## cubic Rh2CdSn (Fm-3m)
GGA-PBEsol results
unit cell volume: 258.0 Å³
number of atoms in the cell: 16

## Hf2Zr2C3 (P-1)
r²SCAN results
conventional cell volume: 102.2 Å³
number of atoms in the cell: 7

## BaY2SiO3N2 (I4cm)
r2SCAN+rVV10 results
unit cell volume: 474.1 Å³
number of atoms in the cell: 36

## orthorhombic Pt2Cu (Pnma)
r²SCAN results
conventional cell volume (12 atoms): 170.6 Å³

## MgGePN (I212121)
PET-OMAD-S (machine-learned potential) results
conventional cell volume (Z = 4): 256.9 Å³
volume per atom: 16.06 Å³

## ZrMoS4 (P3m1)
rev-vdW-DF2 results
volume of the conventional unit cell (Z = 2): 241.3 Å³

## Mg4PtCu3 (P4/mmm)
GGA-PBEsol results
conventional cell volume: 121.2 Å³
number of formula units Z: 1

## monoclinic Pd2P4SO11 (P2)
GGA-PBEsol results
cell volume V: 263.0 Å³
number of atoms in the cell: 18

## Li2O (Fm-3m)
r²SCAN results
volume of the unit cell: 95.63 Å³
number of atoms in the cell: 12

## Sc4ZrLi5 (P4/mmm)
r2SCAN+D3(BJ) results
unit cell volume: 202.3 Å³
number of atoms in the cell: 10

## hexagonal CrN (P6_3/mmc)
GGA-PBEsol results
volume of the conventional unit cell: 62.50 Å³
number of atoms in the cell: 8

## monoclinic ordered BeGeP1.5Sb0.5 (C2)
r2SCAN-L results
unit-cell volume: 308.3 Å³
number of atoms in the cell: 16